First-principles data

## SnCuPd2 (P21/m, No. 11)
PET-MAD-S 1.6 (machine-learned potential) results
volume of the unit cell: 124.0 Å³
number of atoms in the cell: 8